Simulation summary

LDA run on SnS (space group P21/m) finished: cell volume = 89.32 Å³, number of atoms in the cell = 4